Computed values

Crystal & Symmetry & Case & Theory & Remark & Result \\
\hline
Al5CoRu5Nb & No. 119 & pressurized to 9 GPa & r2SCAN meta-GGA & - & volume 12.9 Å³/atom \\
Ca3Ag4Al4 & I-43m & - & r2SCAN meta-GGA & - & bulk modulus 61 GPa \\
InY & No. 123 & - & r2SCAN meta-GGA & - & density 6.42 g/cm³ \\
Mg2CuGa8 & P4/mmm & - & r2SCAN meta-GGA & - & resistivity times mean free path along worst axis 9.75 ×10⁻¹⁶ Ω m² \\
K2NaLiTe2 & Ibam & - & r2SCAN+rVV10 & - & mean Bader basin volume (K) 24.3 Å³; mean Bader basin volume (Na) 10.2 Å³; mean Bader basin volume (Li) 4.2 Å³; mean Bader basin volume (Te) 64.0 Å³ \\
Zn2PbRb3F9 & No. 164 & - & r2SCAN meta-GGA & - & mean Bader basin volume (Rb) 24.3 Å³; mean Bader basin volume (Pb) 20.1 Å³; mean Bader basin volume (Zn) 8.6 Å³; mean Bader basin volume (F) 14.7 Å³ \\
NpCa2O4 & No. 55 & - & r2SCAN meta-GGA & - & hole mass (along a) 10 m_e; hole mass (along c) 24 m_e \\
Sn2AgNi & No. 164 & - & r2SCAN meta-GGA & - & field gradient Vzz (Sn) 9.33 ×10²¹ V/m²; field gradient's asymmetry (Sn) 0.00 \\
WSc6O12 & No. 148 & - & r2SCAN meta-GGA & - & Frohlich binding (hole) 256 meV; Frohlich binding (electron) 493 meV \\
V3Rh/diamond(111) Schottky junction & - & - & r2SCAN with HSE06 band edges & this method failed its lab check & electron barrier 3.84 eV; hole barrier 1.46 eV \\
TiSr4N4 & No. 2 & - & HSE06 hybrid DFT & - & net moment 0.00 μB/atom \\
Mg2TeSe & P3m1 & interstitial Mg & r2SCAN+rVV10 with HSE06 band edges & further charges may be stable & unpaired electrons (charge +2) 0.00; unpaired electrons (charge +1) 1 \\